First-principles data

## rhombohedral Rb2K2TiSiF12 in R-3m
r²SCAN results
volume of the unit cell (hexagonal axes, 54 atoms): 865.6 Å³
volume per atom: 16.03 Å³

## YScHfSe5 in C2/m
r2SCAN+rVV10 results
unit-cell volume (Z = 20): 4229 Å³
volume per atom: 26.43 Å³

## V6SnGe in Pm-3
MS-PBEl results
unit cell volume: 113.8 Å³
number of formula units Z: 1

## tetragonal NaBaTeF in P4/nmm
r2SCAN+D3(BJ)-ATM results
unit cell volume: 217.3 Å³
number of atoms in the cell: 8

## triclinic TlInCl4Br2 in P1
SCAN+rVV10 results
conventional cell volume (Z = 1): 229.8 Å³

## Ca23HgSb8(BO3)8 in P3m1
r2SCANh results
unit cell volume (Z = 1): 1171 Å³

## trigonal SrCaSi4 in P-3m1
r²SCAN results
unit cell volume: 134.6 Å³
number of formula units Z: 1

## thortveitite-type Zn2P2O7
LDA results
cell volume V (Z = 2): 230.0 Å³

## monoclinic C3Si3N8 in Pm
SevenNet-l3i5 (machine-learned potential) results
unit cell volume: 117.9 Å³
number of atoms in the cell: 14

## cubic MnFe3 in Pm-3m
HSE06 results
unit cell volume (4 atoms): 54.24 Å³

## orthorhombic BaNi2P4
r²SCAN results
cell volume V: 245.6 Å³
number of formula units Z: 2

## tetragonal BaTaNO2 in P4/mmm
PBEsol results
unit cell volume: 68.20 Å³
number of atoms in the cell: 5
volume per atom: 13.64 Å³